Simulation summary

| Formula | Symmetry | Case | Theory | Remark | Electronic heat capacity coefficient [mJ/(mol K²)] | measured |
|---|---|---|---|---|---|---|
| Co4ScMg | #216 | - | PBEsol+DMFT | - | 58.962 | - |
| AlNi5(10-10) slab | #189 | slab thickness = 7.4 Å | PBEsol+DMFT | - | 83.28 | - |
| Al3CuRh2Pt2 | #25 | superlattice with 2/2 periodicity | PBEsol+DMFT | - | 5.144 | - |
| Fe2SrS6 | #162 | - | PBEsol+DMFT | - | 15.714 | - |
| ZrNbAl4 | F-43m | +0.5% biaxial strain in the (001) plane | PBEsol+DMFT | - | 5.310 | - |
| Ga2PtRuTi2 | #187 | - | PBEsol+DMFT | - | 9.888 | - |
| TiMoSi | Pnma | - | PBEsol+DMFT | - | 4.587 | - |
| GaMo4C2P | #187 | - | PBEsol+DMFT | - | 12.424 | - |
| NiCoTi2Si2 | #160 | +1% (0001) biaxial strain | PBEsol+DMFT | - | 12.732 | - |
| InRh2Mg | #225 | - | PBEsol+DMFT | - | 3.640 | - |
| NiIn2Co5 | #160 | -2% (10-10) biaxial strain | PBEsol+DMFT | - | 147.76 | - |
| MoZnS4 | #13 | - | PBEsol+DMFT | - | 0.996 | - |
| Sn2NiPd3Sb6 | #148 | - | PBEsol+DMFT | - | 8.54 | - |
| AlFe3Mg2 | #166 | - | PBEsol+DMFT | - | 89.34 | - |
| WNiTe | #156 | - | PBEsol+DMFT | - | 6.654 | - |
| VSe2 | #61 | using the HfSe2 cell parameters | PBEsol+DMFT | - | 40.56 | - |
| CoIr2Cr | #59 | - | PBEsol+DMFT | - | 10.196 | - |
| FeIr3 | Pm-3m | +2.25% uniaxial strain along [110] | PBEsol+DMFT | - | 16.384 | - |
| FeCaC | - | (100) thin film, ≈12-Å-thick layer with the outermost Ca substituted by Cd, indices in the ordered crystal's lattice basis | PBEsol+DMFT | - | 3.942 | - |
| BiVO3 | #221 | - | PBEsol+DMFT | not the ground state | 47.160 | - |
| Ti2MgO4 | #63 | - | PBEsol+DMFT | - | 9.156 | - |
| VSSe | #8 | using the MoSSe cell parameters | PBEsol+DMFT | - | 12.090 | - |
| C54 TiSi2 | - | under uniaxial strain of +2.4% in the [001] direction, other dimensions fixed | PBEsol+DMFT | - | 3.048 | unstrained TiSi2 (face-centred orthorhombic, Fddd): Sommerfeld coefficient 3.36 mJ/(mol K²) (single crystal, low-temperature heat capacity) |
| Al4InTi3N8 | #156 | - | PBEsol+DMFT | - | 41.46 | - |
| Pt5Ti | #65 | - | PBEsol+DMFT | - | 11.844 | - |
| Ni3SmB2 | #191 | - | PBEsol+DMFT | - | 10.860 | - |
| CoAg4 | #72 | - | PBEsol+DMFT | - | 99.35 | - |
| MAX-phase V2CGe | - | - | PBEsol+DMFT | - | 8.096 | Sommerfeld coefficient 19 mJ/(mol K²) (MAX phase, low-temperature heat capacity) |
| Al4Fe5Cr | #123 | uniaxially strained by +1.5% along [001] | PBEsol+DMFT | - | 47.73 | - |
| SnNb | #139 | uniaxially strained by -0.8% along [001] | PBEsol+DMFT | - | 4.256 | - |
| CrP2(100) slab | #12 | slab thickness = 10.6 Å | PBEsol+DMFT | - | 4.245 | - |
| Al2Ru3W | #123 | (100) plane strained biaxially by +2%, remaining dimensions unchanged | PBEsol+DMFT | - | 8.232 | - |